{"compound": "La2SnO", "space_group": "P2_1/c", "method": "DFT (r2SCAN)", "cell volume V (Z = 4) [Å³]": 460.3}
{"compound": "Cu2Zn3Ga2", "space_group": "Ibam", "method": "DFT (r2SCAN)", "cell volume V [Å³]": 393.7, "number of atoms in the cell": 28}
{"compound": "CoNiBe3", "space_group": "I4mm", "method": "DFT (r2SCAN)", "cell volume V (Z = 2) [Å³]": 84.20}
{"compound": "C7H3F2As", "space_group": "P21/m", "method": "rVV10", "cell volume V [Å³]": 340.3, "number of atoms in the cell": 26, "volume per atom [Å³]": 13.09}
{"compound": "PbTiO2Se", "space_group": "P4/mmm", "method": "DFT (PBEsol)", "cell volume V [Å³]": 80.87, "number of formula units Z": 1}
{"compound": "hcp Y", "method": "MACE-MPA-0 (machine-learned potential)", "cell volume V (2 atoms) [Å³]": 64.87, "volume per atom [Å³]": 32.44}
{"compound": "Na2RbS3", "space_group": "Amm2", "method": "PET-MAD-S 1.6 (machine-learned potential)", "cell volume V (Z = 4) [Å³]": 643.6, "volume per atom [Å³]": 26.82}
{"compound": "LaScAl2", "space_group": "P4/mmm", "method": "DFT (PBEsol)", "cell volume V [Å³]": 89.91, "number of formula units Z": 1}
{"compound": "RbSeBr3", "space_group": "P21/m", "method": "r2SCAN+rVV10", "cell volume V [Å³]": 336.4, "number of formula units Z": 2, "volume per atom [Å³]": 33.64}
{"compound": "CaPt2AlSi", "space_group": "P4/nmm", "method": "PET-MAD-S 1.6 (machine-learned potential)", "cell volume V [Å³]": 180.3, "number of formula units Z": 2}
{"compound": "AgBr3", "space_group": "R-3m", "method": "PET-OMat-S (machine-learned potential)", "cell volume V (hexagonal axes) [Å³]": 394.7, "number of atoms in the cell": 12}
{"compound": "KEuGeS4", "space_group": "P2_1", "method": "hybrid DFT (HSE06)", "cell volume V [Å³]": 373.2, "number of formula units Z": 2}